Simulation summary

compound	space group	functional	electrons per atom (filled shells, Ga 4s)	band centre from the Fermi level (filled shells, Ga 4s) [eV]	electrons per atom (filled shells, Ga 4p)	band centre from the Fermi level (filled shells, Ga 4p) [eV]	electrons per atom (filled shells, Sn 5s)	band centre from the Fermi level (filled shells, Sn 5s) [eV]
Ca$_8$Ga$_2$Sn	C2/m, no. 12	DFT (r2SCAN)	1.6	-6.03	3.9	-1.36	1.7	-7.43